In2TiBr2Cl4 [C2/m] was studied in r²SCAN+U+rVV10, where its ΔEf equals -1.31 eV atom⁻¹.

Sb on the Sn site in cubic perovskite BaSnO3 was studied in HSE06 (remark: further charges may be stable), where its (0/+) charge transition level above the VBM equals 2.51 eV and its (0/+) charge transition level below the CBM equals 0.00 eV.

TbHg(100) (Pm-3m)/Ca2ZnN2(001) (I4/mmm) was studied in r²SCAN+rVV10, where its shortest interatomic distance across the interface equals 2.24 Å and its potential step due to the interface dipole equals 2.15 eV.

MnP2O6 [C2/c] (calculated at 600 K) was studied in r²SCAN+U, where its median vg of heat-carrying phonons along the direction of lowest κ equals 2.1 km/s and its median relaxation time of heat-carrying phonons along the lowest-κ direction equals 2.6 ps.

Within r2SCAN, CdCl2 [P4_2/mnm] is found to have a theoretical bandgap of 3.16 eV. Measurements on CdCl2 (phase not stated) find a band gap of 6.7 eV (35 K, approximate, onset of interband transition above exciton peak, reflectance).

EuSi6 [Cmcm] was studied in r2SCAN (remark: metallic, and in good metals electrons carry most of the heat), where its ratio of bulk to shear moduli (K/G) equals 1.76, its longitudinal wave velocity equals 6.05 km/s, its vt equals 3.44 km/s, its average speed of sound equals 3.82 km/s, its θ_Debye equals 428 K and its lower limit of lattice thermal conductivity equals 1.0 W m-1 K-1.

Within r2SCAN, La4Y3ScS8 [R-3m] is found to have a Fermi-level density of states of 0.48 per eV per atom.

Within HSE06, Rb2SnTeS2 [C2/m] is found to have a theoretical bandgap of 2.47 eV.

Within r²SCAN with HSE06's shift, amorphous hafnium lanthanum aluminum zirconium oxide (La/(Hf+La+Al+Zr) = 0.19, Al/(Hf+La+Al+Zr) = 0.07, Zr/(Hf+La+Al+Zr) = 0.06) (remark: a learned potential made the glass) is found to have a theoretical band gap energy by the Tauc method of 5.401 eV and a refractive index at 633 nm of 2.076.

Within HSE06, HfWO4 [Cmmm] is found to have an ion-clamped dielectric constant of 5.17, a refractive index (RI) of 2.27, a sub-bandgap reflectance of 0.151 and an optical polarizability of 10.2 Å³ per formula unit.

Within r²SCAN+U, FeTi2O2(PO4)2 [P2_1/c] (calculated at 300 K) is found to have a phonon frequency below which 50% of the heat is carried of 72 1/cm and a phonon frequency below which 90% of the heat is carried of 277 1/cm.

Within HSE06, Ba2CaV2Si4O14 [P1] is found to have a largest magnitude of the magnetisation integrated over one V-centred atomic sphere of 1.44 μ_B.

Within r2SCAN, AgAlSe2 [P4_2/m] is found to have a softest optical mode frequency at q = 0 (negative if unstable) of 32.81 1/cm.

Antisite Ge on the As sublattice in chalcopyrite MgGeAs2 was studied in r²SCAN with HSE06 band edges, where its spectral width of the emission at T = 300 K (e⁻ capture, initial q = 0) equals 0.27 eV.

Within r²SCAN+rVV10, Tl2PbHfSe4 [C2/c] is found to have an energy separation ΔE to the next valence band of 0.81 eV.

In2BP3O12 [P6_3/m] was studied in r2SCAN, where its ⟨V_Bader⟩(In) equals 11.6 Å^3, its ⟨V_Bader⟩(B) equals 1.7 Å^3, its ⟨V_Bader⟩(P) equals 2.8 Å^3 and its ⟨V_Bader⟩(O) equals 16.2 Å^3.

Within r²SCAN with spin–orbit coupling, CB electrons in YAl2N3 [Cmc2_1] is found to have a thermoelectric power at 600 K and a carrier density of 1e+18 cm⁻³ of -537 uV/K, a thermoelectric power at 600 K and a carrier density of 1e+19 cm⁻³ of -340 uV/K, a thermoelectric power at 600 K and a carrier density of 1e+20 cm⁻³ of -158 uV/K and a thermoelectric power at 600 K and a carrier density of 1e+21 cm⁻³ of -51 uV/K.

Ba2DyWO6 [C2/m] was studied in r²SCAN+U, where its ΔEf equals -3.17 eV atom⁻¹.

VCoPt6 [P4/mmm] was studied in r2SCAN, where its ⟨V_Bader⟩(V) equals 8.9 Å^3, its ⟨V_Bader⟩(Co) equals 10.0 Å^3 and its ⟨V_Bader⟩(Pt) equals 16.3 Å^3.

Within r2SCAN, BaAuGa [Pnma] is found to have a ΔEf of -0.65 eV atom⁻¹.

SrBi2S6 [P-31m] (uniaxial strain ε = +2% along [1-100]) was studied in PBEsol, where its near-Fermi-level density of states (DOS, window half-width ≈ 0.2 eV) equals 0.445 states/eV per atom, its E_strained − E_unstrained equals 0.488 meV per atom and its uniaxial stress σ (positive in tension) equals 0.204 GPa.

Within r2SCAN, the (10-11) surface of CoRu3 [P-6m2] (ending in Ru over Ru and Ru) is found to have a work function Φ of 4.74 eV.

Within r2SCAN, CaCu2O2 [I4_1/amd] is found to have a strain ε of the best symmetry-retaining coincidence lattice with Si(001) of 3.8 %, a MCIA on the silicon (001) substrate for mismatch up to 2% of 133 Å², a lattice mismatch strain with Si(001) for the best simple match that retains symmetry of 3.8 % and a misfit strain for the best simple lattice match to Si(001) of 3.8 %.

Within r²SCAN+U and HSE06, Co4B6O13 [I-43m] is found to have an elastic constant C11 of 309 GPa, an elastic constant C12 of 142 GPa and an elastic constant C44 of 101 GPa.